DFT results

## tetragonal SnAu2AgTe4 (#121)
r2SCAN+rVV10 results
R(450 nm): 32 %
R(550 nm): 27 %
R(633 nm): 25 %
R(650 nm): 26 %

## orthorhombic SnNiMgO4 (#74)
r2SCAN+U results
Pugh ratio (K/G): 2.29
longitudinal wave velocity: 6.75 km/s
v_t: 3.55 km/s
mean acoustic wave velocity: 3.97 km/s
Θ_D: 524 K
amorphous limit of the lattice thermal conductivity: 1.5 W/mK

## orthorhombic Pt4PdV3 (#47)
r2SCAN + spin-orbit coupling results
MAE per unit volume: 1.87 MJ/m³
MAE: 0.45 meV per magnetic atom

## monoclinic AuAgK2Rb2P2 (#6), 2 + 2 superlattice
r2SCAN results
conduction-band effective mass: 0.37 m_e

## monoclinic IrRhTi2As2 (#6), H interstitial, in the growth that favours it most
r2SCAN with HSE06 band edges results
E_form at the VBM (q = +1): 1.12 eV
E_form at the VBM (q = 0): 2.73 eV
E_form at the VBM (q = -1): 3.27 eV

## cubic TiHfAmSrO6 (#216)
r2SCAN+U results
Sr 4d partial density of states at the Fermi level per eV per Sr atom: 0.001
Am 6d partial density of states at the Fermi level per eV per Am atom: 0.006
Am 5f partial density of states at the Fermi level per eV per Am atom: 0.57
Hf 5d partial density of states at the Fermi level per eV per Hf atom: 0.007
Ti 3d partial density of states at the Fermi level per eV per Ti atom: 0.023
O 2p partial density of states at the Fermi level per eV per O atom: 0.007

## BaFeP2O7 (P21/c)
r2SCAN+U results
E above hull: 0.0 meV per atom
theoretical density: 4.03 g/cm3

## monoclinic RuScSr2O6 (#12)
r2SCAN results
formation enthalpy: -2.77 eV atom⁻¹

## cubic ScPtSb(100)/tetragonal K2MgH4(001) interface
r2SCAN+rVV10 results
work of interfacial separation: 0.72 J m⁻²
minimum interfacial distance: 1.70 angstrom
dipole-induced potential shift at the interface: 2.72 eV

## monoclinic Fe2Ge3O8 (#12)
r2SCAN+U shifted to the HSE06 gap results
theoretical offset of the absorption onset above the band gap: 1.42 eV
direct absorption edge (α = 10 μm⁻¹): 5.44 eV
absorption coefficient at 589 nm from direct transitions: 0.00 per μm
ideal solar cell efficiency for a 0.5 μm thick absorber with direct absorption only: 1.8 %

## monoclinic AuMg11Ba (#12)
r2SCAN results
spectral bandwidth of optical hyperbolicity: 0.00 eV
chroma C*: 0.7
CIELAB lightness: 91
a*: 0.00
CIELAB b*: 1
smallest principal plasma frequency ħω_p: 3.83 eV

## Na3H5Se4O16 (P-1)
r2SCAN results
elastic modulus c44: 17.6 GPa
elastic modulus c55: 15.1 GPa
elastic modulus c66: 15.1 GPa
elastic modulus c14: 1.0 GPa
elastic modulus c15: 1.0 GPa
elastic modulus c16: -0.7 GPa